{"formula": "rhombohedral Sr2SnI6", "sg": "R-3m, no. 166", "xc": "HSE06", "calculated Eg^dir [eV]": 2.79}
{"formula": "GaAs with 32% AlAs, doped with 10^18.5 cm⁻³ Be, grown at 900 °C with anion share 0.5", "xc": "r²SCAN", "log10 of the hole concentration in cm⁻³": 18.41, "base-10 logarithm of the compensating charge per cubic centimeter": 12.59, "log10 concentration at the solubility limit (at./cm³)": 20.43, "supersaturation Δμ [eV]": -0.913}
{"formula": "rhombohedral Li3SbS4", "sg": "R3c, no. 161", "xc": "PBEsol", "atomic volume [Å3/atom]": 21.1}
{"formula": "rhombohedral NiMnO2", "sg": "R-3m, no. 166", "xc": "r²SCAN+rVV10", "ΔEf [eV/atom]": -1.58}
{"formula": "rhombohedral LiPbF3", "sg": "R-3c, no. 167", "xc": "r2SCAN", "net magnetization [μB/atom]": 0.00}
{"formula": "tetragonal LiBaInAs2", "sg": "I-4m2, no. 119", "xc": "the Wannier-Mott model (on r²SCAN's masses and permittivity)", "a_exc (Wannier-Mott) [angstrom]": 68.2, "Eb (Wannier-Mott) [eV]": 0.009}
{"formula": "monoclinic MnBr2", "sg": "C2/m, no. 12", "xc": "r²SCAN+rVV10", "size of the bipolar splitting [eV]": 0.00}
{"formula": "orthorhombic Lu6Ni2In", "sg": "Immm, no. 71", "xc": "r2SCAN", "crystallographic density Dx [g/cm³]": 10.16, "energy relative to the most stable decomposition products [meV per atom]": -9, "cohesive energy per atom [eV/atom]": 4.57, "D(EF) [per eV per atom]": 0.80}
{"formula": "monoclinic ScAgBr4", "sg": "P2/m, no. 10", "case": "2D sheet, 2-layer stack", "xc": "PBE+D3(BJ)", "cleavage energy [J/m^2]": 0.23}
{"formula": "Cs2KCoF6", "sg": "Fm-3m", "xc": "r2SCAN", "elastic shear modulus [GPa]": 21, "Young's modulus E [GPa]": 55}
{"formula": "hexagonal AcAgSn", "sg": "P63/mmc, no. 194", "xc": "r2SCAN", "ΔEf [eV/atom]": -0.70}
{"formula": "monoclinic In2AlAsTe3", "sg": "Pm, no. 6", "xc": "HSE06", "atomic volume [Å3/atom]": 32.6}
{"formula": "tetragonal PdF4", "sg": "P41212, no. 92", "xc": "HSE06", "calculated Eg [eV]": 3.03}
{"formula": "UO3", "sg": "P212121", "xc": "r2SCAN", "crystallographic density Dx [g/cm³]": 8.80, "cohesive energy per atom [eV/atom]": 6.71, "experiment": "density 8.85 g/cm³ (η, X-ray)"}
{"formula": "monoclinic AlPO4", "sg": "C2, no. 5", "xc": "r2SCAN", "crystallographic density Dx [g/cm³]": 1.95, "cohesive energy per atom [eV/atom]": 5.90, "experiment": "AlPO4 (trigonal, P3121): density 2.566 g/cm³ (293 K)"}
{"formula": "orthorhombic RbCaICl2", "sg": "Cmcm, no. 63", "xc": "r²SCAN+rVV10", "atomic volume [Å3/atom]": 32.7}